{"compound": "rhombohedral Ni2AuSn2Sb2", "space_group": "R-3m", "method": "PBEsol+DMFT", "Sommerfeld parameter γ [mJ/(mol K²)]": 9.352}